r2SCAN run on LaIrGa [P-62m] finished: C11 = 92.6 GPa, C12 = 76.2 GPa, C13 = 110 GPa, C33 = 142 GPa, C44 = 42.4 GPa
r2SCAN run on B2K2La2O7 [P2_1/c] finished: C44 = 35.8 GPa, C55 = 35.7 GPa, C66 = 38.6 GPa, C15 = -2.8 GPa, C25 = 4.3 GPa, C35 = 0.9 GPa
r2SCAN run on manganese cobalt silicide (Mn3CoSi4) [R3] finished: C15 = -4.8 GPa
r2SCAN run on C3N2Zr8 [C2/m] finished: C46 = -6.4 GPa
r2SCAN run on vanadium aluminum germanide (VAlGe) [Fdd2] finished: C44 = 60.7 GPa, C55 = 85.7 GPa, C66 = 91.2 GPa
r2SCAN run on intermetallic MgPt5 [Cmmm] finished: C11 = 313 GPa, C12 = 170 GPa, C13 = 192 GPa, C22 = 311 GPa, C23 = 188 GPa, C33 = 312 GPa
r2SCAN run on intermetallic Pd2ZnIn2 [Immm] finished: C11 = 160 GPa, C12 = 110 GPa, C13 = 73.2 GPa, C22 = 168 GPa, C23 = 75.8 GPa, C33 = 147 GPa
r2SCAN run on silver manganese titanium sulfide (AgMnTiS4) [Imma] finished: C11 = 120 GPa, C12 = 51.0 GPa, C13 = 69.1 GPa, C22 = 112 GPa, C23 = 73.5 GPa, C33 = 93.1 GPa
r2SCAN run on La8Co3 [R-3] finished: C15 = -1.8 GPa
r2SCAN run on Ca2Ni3 [Cmce] finished: C44 = 34.9 GPa, C55 = 52.0 GPa, C66 = 27.1 GPa
r2SCAN run on palladium telluride (Pd5Te6) [C2/m] finished: C11 = 84.4 GPa, C12 = 44.4 GPa, C13 = 50.2 GPa, C22 = 94.4 GPa, C23 = 54.0 GPa, C33 = 70.0 GPa
r2SCAN run on intermetallic FePd4In [C2/m] finished: C44 = 49.5 GPa, C55 = 30.8 GPa, C66 = 59.3 GPa, C15 = 18.5 GPa, C25 = -30.7 GPa, C35 = -10.1 GPa
r2SCAN run on LaAl3(BO3)4 [R32] finished: C11 = 391 GPa, C12 = 203 GPa, C13 = 106 GPa, C33 = 245 GPa, C44 = 74.3 GPa, C14 = 19.5 GPa
r2SCAN+U run on strontium bismuth manganese oxide (SrBiMn2O6) [Cm] finished: C11 = 200 GPa, C12 = 101 GPa, C13 = 103 GPa, C22 = 233 GPa, C23 = 111 GPa, C33 = 228 GPa
r2SCAN run on lanthanum silver gold nitride (La4AgAuN) [Cmcm] finished: C44 = 13.2 GPa, C55 = 29.4 GPa, C66 = 14.2 GPa
r2SCAN+rVV10 run on ordered Ba2.5Sr0.5Bi2 [C2/m] finished: C44 = 9.2 GPa, C55 = 8.3 GPa, C66 = 14.9 GPa, C15 = 1.6 GPa, C25 = -0.7 GPa, C35 = 1.1 GPa